Computed values

1. Ca₃Mg₃Pd₂Pt (space group #189): r²SCAN volume of the conventional unit cell 198.8 Å³, number of atoms in the cell 9, volume per atom 22.09 Å³
2. IrIn₂O₆ (space group #58): MACE-MPA-0 (machine-learned potential) volume of the conventional unit cell 247.8 Å³, number of atoms in the cell 18
3. HfReSn₂S₈ (space group #12): r2SCAN+D3(BJ) volume of the conventional unit cell (24 atoms) 537.0 Å³, volume per atom 22.38 Å³
4. Ca₂SF₂ (space group #139): mBEEF volume of the conventional unit cell 170.8 Å³, number of formula units Z 2, volume per atom 17.08 Å³
5. CaThI₆ (space group #163): r2SCAN+rVV10 volume of the conventional unit cell (Z = 2) 715.0 Å³
6. VClF (space group #12): r2SCAN+U+rVV10 volume of the conventional unit cell 203.0 Å³, number of formula units Z 4
7. MnTe2 (space group R-3m): DFT-LDA volume of the conventional unit cell (hexagonal axes) 426.2 Å³, number of formula units Z 6
8. Hg2Zn3S2Te3 (space group R3m): PET-OMat-S (machine-learned potential) volume of the conventional unit cell (hexagonal axes) 852.8 Å³, number of atoms in the cell 30
9. IrN₂ (space group #14): SevenNet-l3i5 (machine-learned potential) volume of the conventional unit cell (12 atoms) 112.5 Å³, volume per atom 9.377 Å³
10. PrB₂C₂ (space group #127): r2SCAN+rVV10 volume of the conventional unit cell (10 atoms) 112.5 Å³, volume per atom 11.25 Å³
11. BaMgS₂ (space group #63): HSE volume of the conventional unit cell (16 atoms) 418.9 Å³, volume per atom 26.18 Å³
12. TaNi2 (space group Fmmm): MACE-MPA-0 (machine-learned potential) volume of the conventional unit cell (Z = 4) 160.6 Å³
13. V2SnC MAX phase (space group P63/mmc): GGA-PBEsol volume of the conventional unit cell (8 atoms) 105.4 Å³
14. Pt₂Cu (space group #164): rVV10 volume of the conventional unit cell 44.75 Å³, number of formula units Z 1
15. Zr₃S₂Se₄ (space group #164): rVV10+SOC volume of the conventional unit cell 225.4 Å³, number of atoms in the cell 9, volume per atom 25.05 Å³
16. FeMoCl₆ (space group #9): r2SCAN+U+rVV10 volume of the conventional unit cell (Z = 4) 762.2 Å³